Simulation summary

formula; symmetry; theory; calculated VBM–CBM gap [eV]
SnLiK2Cl5; Cmc21; r²SCAN+rVV10; 2.9
InCoIrHf; Imm2; BLYP; 0.0